Formula; Space group; Functional; Result
Hf2MoC3; C2/m; DFT (PBEsol); "unit cell volume (12 atoms) 137.2 Å³; volume per atom 11.43 Å³"
Ba4SnBr10; I4/m; PET-OMat-S (machine-learned potential); "unit cell volume 1143 Å³; number of atoms in the cell 30"
Cd3SSe2; I4/mmm; PET-OMat-S (machine-learned potential); unit cell volume (Z = 2) 273.9 Å³
BiCrGeO5; P-1; r2SCAN+U; "unit cell volume 194.2 Å³; number of atoms in the cell 16"
C24H30Cl2N2O6; P-1; r2SCAN+rVV10; unit cell volume (64 atoms) 592.6 Å³
W2Mo3; C2/m; DFT (PBE); "unit cell volume 159.1 Å³; number of atoms in the cell 10; volume per atom 15.91 Å³"
NaLa2PaO6; R3; r2SCAN meta-GGA; "unit cell volume (hexagonal axes) 492.3 Å³; number of formula units Z 3"
SbS; F-43m; r2SCAN+D3(BJ); unit cell volume (Z = 4) 250.7 Å³
K3Ru4P5; C2/m; r2SCAN+rVV10; unit cell volume (Z = 2) 511.7 Å³
Li2PbNBi; P4mm; vdW-DF-cx; "unit cell volume 96.01 Å³; number of atoms in the cell 5; volume per atom 19.20 Å³"
CsCl-type AuZn; -; PET-OMat-S (machine-learned potential); unit cell volume (Z = 1) 32.33 Å³
Ag2BiF8; C2/m; DFT-LDA; unit cell volume (Z = 2) 306.0 Å³
CaLa2Se3; P-3m1; PET-OMat-S (machine-learned potential); "unit cell volume (Z = 1) 167.3 Å³; volume per atom 27.89 Å³"
Li2IrIn; F-43m; HSE12; unit cell volume (Z = 4) 244.0 Å³
VSbO4; I41md; r2SCAN+U; "unit cell volume 265.0 Å³; number of formula units Z 4; volume per atom 11.04 Å³"
Ca3Al2(SeO3)6; R-3c; r2SCAN meta-GGA; "unit cell volume (hexagonal axes, 174 atoms) 2358 Å³; volume per atom 13.55 Å³"
Ca3YO4; I4/mmm; HSE06 hybrid DFT; "unit cell volume 218.9 Å³; number of atoms in the cell 16"
HfGeTe3; Pnma; r2SCAN meta-GGA; "unit cell volume 669.6 Å³; number of formula units Z 4"
MgTiO(PO4)F; P212121; r2SCAN meta-GGA; "unit cell volume 384.1 Å³; number of atoms in the cell 36; volume per atom 10.67 Å³"
ZrTi4N5; I4/m; PET-OMAD-S (machine-learned potential); "unit cell volume 196.9 Å³; number of atoms in the cell 20"
Fe2Co3Ni4; C2/m; DFT (PBEsol); "unit cell volume 190.5 Å³; number of atoms in the cell 18"
Ni2ZnAs2; R3m; r2SCAN+rVV10; unit cell volume (hexagonal axes, 15 atoms) 220.7 Å³
C16H4F6P2Te2; P-1; r2SCAN+D3(BJ); "unit cell volume 401.0 Å³; number of formula units Z 1"
Zr2NbRu3Si3; Amm2; PET-OMat-S (machine-learned potential); "unit cell volume 282.0 Å³; number of atoms in the cell 18"